DFT results

According to DFT (r2SCAN), PaPuN₂Se in I4mm has a shortest Pa–N bond length of 2.20 Å, a shortest Pu–N bond length of 2.34 Å and a shortest Pu–Se bond length of 3.33 Å.

According to DFT (r2SCAN), Hf2ZrFe9 in R-3m has a nearest-neighbour Fe–Fe distance of 2.44 Å, a shortest Hf–Fe bond length of 2.84 Å and a shortest Zr–Fe bond length of 2.86 Å.

According to DFT (r2SCAN), Ir₂CuGa in Fm3̄m has a shortest Ir–Cu bond length of 2.59 Å and a shortest Ir–Ga bond length of 2.59 Å.

At the DFT (r2SCAN) level, IrPd₄Al₅ in P4/mmm shows a shortest Ir–Al bond length of 2.61 Å and a shortest Pd–Al bond length of 2.63 Å.

According to DFT (r2SCAN), Ce₃Si₂S₈Cl in C2/c has a shortest Si–S bond length of 2.11 Å, a shortest Ce–S bond length of 2.89 Å and a shortest Ce–Cl bond length of 2.92 Å.

At the DFT (r2SCAN) level, ThSc₄Mg₃ in P4/mmm shows a shortest Sc–Mg bond length of 3.10 Å and a shortest Th–Sc bond length of 3.36 Å.

At the DFT (r2SCAN) level, Pd₆Pt₂Al in C2/m shows a shortest Pd–Al bond length of 2.58 Å, a nearest-neighbour Pd–Pd distance of 2.71 Å and a shortest Pd–Pt bond length of 2.72 Å.

According to DFT (r2SCAN), Ba3Pd2Pt7 in R-3m has a shortest Pd–Pt bond length of 2.71 Å, a nearest-neighbour Pt–Pt distance of 2.78 Å, a shortest Ba–Pt bond length of 3.20 Å and a shortest Ba–Pd bond length of 3.21 Å.